Simulation summary

CsCuF6 (R-3), (10-10) biaxial strain, ε = +1% by r²SCAN (remark: doubtful) => electron effective mass 3.66 m₀
Au2Ga2La (P4/nmm) by r²SCAN => atomic volume 20.8 A^3/atom
C26H30N4O9 (C2) by HSE06 => calculated energy gap 3.70 eV
Rh2Sb2Y (P4/nmm) by r²SCAN => Y 4d contribution to N(EF) in states per eV per Y atom 0.58, Rh 4d contribution to N(EF) in states per eV per Rh atom 0.52, Sb 5s contribution to N(EF) in states per eV per Sb atom 0.050, Sb 5p contribution to N(EF) in states per eV per Sb atom 0.28
fcc Au (111)/orthorhombic CsS (011) stack by r²SCAN+rVV10 => minimum atom–atom distance between film and substrate 3.48 Å, interface dipole (ID) 2.31 eV
Ag4CdSi2S7 (Cc), P on Si's site, site 4a at 0.14 0.19 0.72, in the growth that favours it most by r²SCAN with HSE06 band edges => defect formation energy with EF halfway between the VBM and CBM 0.74 eV
CuZn2GaTe4 (I-42m) by HSE06 => calculated Eg (direct) 1.68 eV, D_calc 5.67 g/cm³, formation energy ΔEcp relative to the most competing phases 3 meV per atom
AuBaScSe3 (P2_1/m), electrons by HSE06 with spin–orbit coupling => Seebeck coefficient (1e+18 cm⁻³ doping, 300 K) -480 μV K⁻¹, Seebeck coefficient (1e+19 cm⁻³ doping, 300 K) -283 μV K⁻¹, Seebeck coefficient (1e+20 cm⁻³ doping, 300 K) -97 μV K⁻¹, Seebeck coefficient (1e+21 cm⁻³ doping, 300 K) -19 μV K⁻¹
CuGeLa3Se7 (P6_3), V_Ge by HSE06 => ε(2+/+) − Ev 0.74 eV, Ec − ε(2+/+) 1.41 eV, ε(0/2−) − Ev 1.03 eV, Ec − ε(0/2−) 1.12 eV
Al2CaMgPt2 (P-3m1) by r²SCAN => VLT (10 nm film) 40 %, spectral extent of optical hyperbolicity 0.00 eV, mean ε2 over 800–2500 nm (interband only, no Drude term) 24
C20H20Cl2N4PtS4 (P-1) by r²SCAN+rVV10 => shortest N–H bond length 1.04 Å, shortest H–C bond length 1.08 Å, shortest N–C bond length 1.35 Å, shortest C–S bond length 1.71 Å, shortest H–Cl bond length 2.09 Å, shortest Pt–S bond length 2.32 Å
TiVW6 (P4/mmm) by r²SCAN => electric field gradient Vzz at V -0.38 ×10²¹ V/m², asymmetry parameter η of the V EFG tensor 0.00, abs(CQ) for V 0.473 MHz, V NQR frequency ν_NQR (highest line) 0.101 MHz
Cu2AlBSe4 (I-4), Eu on Cu's site, site 2c at 0 0.5 0.25, in the growth that favours it most by r²SCAN with HSE06 band edges (remark: further charges may be stable) => defect formation energy with EF halfway between the VBM and CBM 3.12 eV
Sr3In2O5Se (P4/mmm) by SevenNet-0 (machine-learned potential) => formation energy -2.05 eV atom⁻¹
K2HgCl4·H2O (Pbam) by r²SCAN => pressure derivative of the band gap -87.4 meV/GPa, calculated dE_g/d ln V 1.59 eV, calculated V(∂Eg^dir/∂V) 1.59 eV, K 18.2 GPa
Cu2Fe2O5S2Sr3 (I4/mmm), (001) biaxial strain, ε = -2% by r²SCAN => a 3.835 Å, cell parameter along the c axis 26.95 Å, D_calc 5.412 g/cm³, average nearest-neighbor distance ⟨dNN⟩ 2.202 Å, d_min(Cu–first shell) 2.392 Å, distance from copper to the furthest atom in its first coordination sphere 2.392 Å